Calculated properties

BaAg2HfTeS2Se (space group P1, triclinic) | DFT (PBEsol) | conventional cell volume: 213.4 Å³ | number of atoms in the cell: 8 | volume per atom: 26.67 Å³